elpasolite Cs$_2$KCrF$_6$; HSE; conventional cell volume (40 atoms): 746.4 Å³
Ba$_2$TiSnO$_6$ [P4/mmm]; MACE-MPA-0 (machine-learned potential); volume of the unit cell: 138.4 Å³; number of atoms in the cell: 10
CsICl$_2$ [R$\bar{3}$m]; r²SCAN; unit cell volume (hexagonal axes, 12 atoms): 433.3 Å³
cubic perovskite BaCrO$_3$; GGA-PBE (remark: not the ground state); unit cell volume: 62.42 Å³; number of atoms in the cell: 5; volume per atom: 12.48 Å³
NbIr [P4/mmm]; r²SCAN; unit-cell volume (Z = 1): 31.67 Å³
AgCuCdGeSe$_4$ [I$\bar{4}$]; SOGGA; cell volume: 381.4 Å³; number of formula units Z: 2
KHI$_2$ [I4/mcm]; PBEsol0; cell volume V (Z = 4): 537.0 Å³; volume per atom: 33.56 Å³
CdSn$_3$Se$_4$ [Pm$\bar{3}$m]; r²SCAN; unit cell volume (Z = 1): 209.2 Å³
Mn$_2$SbCd [P$\bar{6}$m2]; PET-OMat-S (machine-learned potential); unit cell volume (4 atoms): 83.90 Å³
ordered In$_{0.4}$Ga$_{0.6}$P$_{0.4}$As$_{0.6}$ [Cm]; GGA-PBEsol; unit-cell volume (20 atoms): 472.8 Å³; volume per atom: 23.64 Å³
GaP [P4$_2$/mnm]; GFN1-xTB (tight binding); volume of the conventional unit cell: 189.5 Å³; number of formula units Z: 4
LaFeSc2O6 [I-42m]; GGA-PBEsol (remark: not the ground state); volume of the unit cell: 239.8 Å³; number of atoms in the cell: 20
ordered Zn$_{0.2}$Hg$_{0.8}$S$_{0.2}$Se$_{0.2}$Te$_{0.6}$ [Cm]; GGA-PBEsol; unit cell volume: 594.5 Å³; number of atoms in the cell: 20
CaPd$_2$As$_2$ [I4/mmm]; rSCAN; cell volume (10 atoms): 189.2 Å³; volume per atom: 18.92 Å³
SnHg$_2$STe$_2$ [P3m1]; SG4; unit cell volume (6 atoms): 187.6 Å³
ordered Mg$_{0.25}$Cd$_{0.5}$Zn$_{0.25}$O [P3m1]; r²SCAN; unit cell volume: 112.3 Å³; number of atoms in the cell: 8